Q: What does DFT-PBEsol give for Ba2CdH6 (Fm-3m)?
A: The lowest optical phonon at the zone centre (negative if imaginary) is 98.61 cm⁻¹, the mean electronic relative permittivity is 6.117, the long-wavelength refractive index (mean over directions) is 2.473 and the birefringence (extraordinary less ordinary index) is 0.000.

Task: estimate the LAK result for Ru3Cu (Pmm2).
Answer: density of states within about 0.2 eV of the Fermi level 1.159 states/eV per atom and mean Fermi velocity 2.981 10⁵ m/s

Q: What does DFT-r2SCAN give for Ga3Ge (P63/mmc)?
A: The unscreened plasma energy of free electrons is 11.23 eV, the least unscreened plasma energy over polarisations is 10.98 eV, the lowest plasmon is 14.29 eV, the plasmonic quality −ε1/ε2 at 633 nm is 3.4, the sunlight absorbed by an opaque piece is 7 % and the daylight through a 10 nm film is 8 %.

Task: estimate the HSE06+D3(BJ) result for TiSnSe2Te2 (P2/m).
Answer: theoretical band gap 0.00 eV

Task: estimate the DFT-HSE06 result for Pd3Sn (Pmmn) (fixed Cu3Sn cell).
Answer: lowest optical phonon at the zone centre (negative if imaginary) 91.35 cm⁻¹

Q: What does DFT-r2SCAN give for ScZrFeCu (F-43m)?
A: The colour CIELAB (L*) is 74, the colour CIELAB (a*) is 6, the colour CIELAB (b*) is 6 and the colour CIELAB (C*) is 9.

Q: What does DFT-r2SCAN give for TaPd6Al (P4/mmm)?
A: The net moment is 0.00 μB per atom.

Q: What does DFT-HSE06 give for Al3Ga2PAs4 (Imm2)?
A: The theoretical band gap is 2.05 eV.

Task: estimate the HISS result for the β-diniobium carbide(11-20) surface (10.8 Å thick).
Answer: density of states within about 0.2 eV of the Fermi level 0.408 states/eV per atom

Task: estimate the DFT-r2SCAN result for VNi4Cu2Pb (I-4m2).
Answer: energy above competing phases 58 meV/atom and states at Fermi level 0.60 per eV per atom

Task: estimate the DFT-r2SCAN result for CoNi2AgN (P4/mmm).
Answer: plasma frequency 3.23 eV, rms Fermi velocity 2.87 ×10⁵ m/s, lowest plasma frequency 2.79 eV and highest plasma frequency 3.43 eV

Task: estimate the DFT-r2SCAN result for Sc4MgSnC2 (P-6m2).
Answer: nearest neighbours (Sc–C) 2.28 Å, nearest neighbours (Sc–Sn) 3.16 Å and nearest neighbours (Mg–Mg) 3.35 Å

Q: What does DFT-r2SCAN give for CaB4O6F2 (P-1)?
A: The bulk over shear modulus is 1.85, the longitudinal sound speed is 6.08 km/s, the transverse sound speed is 3.41 km/s, the mean sound speed is 3.79 km/s, the Debye temperature is 497 K and the minimum lattice thermal conductivity is 1.4 W/(m K).

Task: estimate the a search for hops corrected in HSE06 (with a learned potential, which alone relaxed some or all structures) result for Lu2Si2O7 (C2/m) (remark: here with no correction for the supercell's size).
Answer: migration barrier for interstitial Cu along the easiest path, by HSE06 0.454 eV

Q: What does DFT-r2SCAN give for Pd5CuZn6 (Cmmm)?
A: The energy of formation is -0.50 eV per atom.

Q: What does DFT-r2SCAN give for La3Nb in contact with ZrO2 (remark: a learned potential made the glass)?
A: The work function of the parted electrode is 2.811 eV.